{"compound": "Cs2F10OSb2", "space_group": "P2/c, monoclinic", "method": "r2SCAN meta-GGA", "mean Bader basin volume (Cs) [Å³]": 35.9, "mean Bader basin volume (Sb) [Å³]": 8.3, "mean Bader basin volume (O) [Å³]": 15.6, "mean Bader basin volume (F) [Å³]": 16.4}
{"compound": "BaNi2S3", "space_group": "P41212", "method": "r2SCAN meta-GGA", "mean Bader basin volume (Ba) [Å³]": 27.0, "mean Bader basin volume (Ni) [Å³]": 13.7, "mean Bader basin volume (S) [Å³]": 23.9}
{"compound": "Ba2Mn2S5", "space_group": "P4/mmm, tetragonal", "method": "r2SCAN meta-GGA", "mean Bader basin volume (Ba) [Å³]": 26.3, "mean Bader basin volume (Mn) [Å³]": 12.2, "mean Bader basin volume (S) [Å³]": 27.9}
{"compound": "Al3GaNiY", "space_group": "Cmcm, orthorhombic", "method": "r2SCAN meta-GGA", "mean Bader basin volume (Y) [Å³]": 15.7, "mean Bader basin volume (Ni) [Å³]": 28.5, "mean Bader basin volume (Ga) [Å³]": 23.9, "mean Bader basin volume (Al) [Å³]": 11.2}
{"compound": "LaPt4Sn", "space_group": "F-43m, cubic", "method": "r2SCAN meta-GGA", "mean Bader basin volume (La) [Å³]": 18.7, "mean Bader basin volume (Pt) [Å³]": 19.0, "mean Bader basin volume (Sn) [Å³]": 19.8}
{"compound": "Ca3H2Sn", "space_group": "Cmcm, orthorhombic", "method": "r2SCAN meta-GGA", "mean Bader basin volume (Ca) [Å³]": 15.6, "mean Bader basin volume (Sn) [Å³]": 62.0, "mean Bader basin volume (H) [Å³]": 11.4}
{"compound": "NPb2Sc4", "space_group": "I4/mmm, tetragonal", "method": "r2SCAN meta-GGA", "mean Bader basin volume (Sc) [Å³]": 12.2, "mean Bader basin volume (Pb) [Å³]": 41.7, "mean Bader basin volume (N) [Å³]": 14.5}
{"compound": "InPSr4", "space_group": "P4/mmm, tetragonal", "method": "r2SCAN meta-GGA", "mean Bader basin volume (Sr) [Å³]": 25.3, "mean Bader basin volume (In) [Å³]": 75.5, "mean Bader basin volume (P) [Å³]": 52.8}
{"compound": "CaCl2H6N2", "space_group": "Imma, orthorhombic", "method": "r²SCAN+rVV10", "mean Bader basin volume (Ca) [Å³]": 12.9, "mean Bader basin volume (N) [Å³]": 18.4, "mean Bader basin volume (H) [Å³]": 4.0, "mean Bader basin volume (Cl) [Å³]": 34.4}
{"compound": "Pd8Ga2Sn", "space_group": "Immm", "method": "r2SCAN meta-GGA", "mean Bader basin volume (Pd) [Å³]": 16.6, "mean Bader basin volume (Ga) [Å³]": 11.7, "mean Bader basin volume (Sn) [Å³]": 15.2}
{"compound": "Cs2O4PtRb2", "space_group": "C2/m, monoclinic", "method": "r2SCAN meta-GGA", "mean Bader basin volume (Cs) [Å³]": 33.8, "mean Bader basin volume (Rb) [Å³]": 25.8, "mean Bader basin volume (Pt) [Å³]": 20.2, "mean Bader basin volume (O) [Å³]": 16.2}
{"compound": "Cs2Na2TiTe4", "space_group": "C222", "method": "r²SCAN+rVV10", "mean Bader basin volume (Cs) [Å³]": 44.1, "mean Bader basin volume (Na) [Å³]": 10.5, "mean Bader basin volume (Ti) [Å³]": 12.7, "mean Bader basin volume (Te) [Å³]": 60.3}